Computed values

With DFT (r2SCAN), we obtain for tetragonal Al5Cu2Hf (I4/mmm, #139) a resistivity times mean free path along worst axis of 23.8 ×10⁻¹⁶ Ω m².
Calculations on RhSiAsP (P21) with DFT (r2SCAN) yield a volume of 16.8 Å³ per atom.
With DFT (r2SCAN), we obtain for orthorhombic B4V3Zr (Pmm2, #25) a states at the Fermi level of 0.31 per eV per atom.
Calculations on rhombohedral BiCZr6 (R-3, #148) with SevenNet-0 (machine-learned potential) yield a volume of 21.9 Å³ per atom.